{"compound": "Mg₂P₂Pb", "space_group": "P6₃/mmc, #194", "method": "r2SCAN", "enthalpy of formation [eV atom⁻¹]": -0.5}
{"compound": "In₂N₃Sc", "space_group": "P-3m1, #164", "method": "PBEsol", "remark": "doubtful", "direction-averaged optical dielectric constant": 9.555, "directionally averaged long-wavelength refractive index": 3.091}
{"compound": "AgNi₂O₄", "space_group": "P2/m, #10", "system": "double counting: following, kelvin: 600", "method": "PBEsol+DMFT at 600 K", "minimum of the magnetic-ion character at the VBM and at the CBM (DMFT, 0 if gapless or if the gap is set by a wide band) [%]": 0.0}
{"compound": "BiF₆Li₃", "space_group": "P-1, #2", "system": "gap: HSE06, wavelength: 589, thickness: 500", "method": "r²SCAN with independent particles and HSE06's gap, where absorption reaches 1 per μm", "remark": "by direct transitions alone, 0.29 eV above the indirect gap", "photon energy at α = 1 × 10⁴ cm⁻¹ [eV]": 6.95}
{"compound": "GdScO3", "space_group": "Pnma", "method": "r2SCAN", "volumetric mass density [g/cm^3]": 6.64, "decomposition energy (negative if stable) [meV/atom]": -6, "cohesion energy [eV atom⁻¹]": 7.11, "experiment": "density = 6.638 g/cm³ (perovskite, from unit-cell volume)"}
{"compound": "AgF₇TiTl", "space_group": "P2₁, #4", "method": "r²SCAN+U", "max. atomic moment [Bohr magnetons]": 0.41, "spontaneous magnetization [T]": 0.00, "energetic preference for ferromagnetism over the lowest-lying alternative ordering [meV per magnetic atom]": -58}
{"compound": "SnTe₄Zr", "space_group": "P2/m, #10", "system": "2D slab, 1L nanosheet", "method": "PBE+D3(BJ)", "cleavage energy Ecl [J/m2]": 0.4}
{"compound": "H₇Mg₂Tc", "space_group": "C2/c, #15", "method": "r2SCAN", "magnetic moment [μB/atom]": 0.0}
{"compound": "HfS₅SeSn₂", "space_group": "P3m1, #156", "method": "r²SCAN+rVV10, averaged at 300 K", "⟨mh*⟩ [m0]": 0.43}
{"compound": "SrCl₂·2H₂O", "space_group": "C2/c, #15", "method": "r²SCAN+rVV10", "magnetic moment [μB/atom]": 0.0}
{"compound": "B1 OSr", "method": "PET-OMAD-S (machine-learned potential)", "longitudinal wave speed cL in a polycrystal [km/s]": 5.641, "polycrystalline transverse sound velocity [km/s]": 3.304, "θD from elastic constants [K]": 425.7, "experiment": "longitudinal speed of sound = 5.771 km/s (rock salt, single crystal, 298 K, Hill average from single-crystal constants, ultrasonic pulse), transverse speed of sound = 3.435 km/s (rock salt, single crystal, 298 K, Hill average from single-crystal constants, ultrasonic pulse), Debye temperature = 438.5 K (rock salt, 296 K, from elastic constants, Hill average of single-crystal elastic constants, ultrasonic pulse)"}
{"compound": "AcTe2S", "space_group": "Cmcm", "method": "optB86b-vdW", "exfoliation energy normalised by in-plane area [meV/Å^2]": 26.3}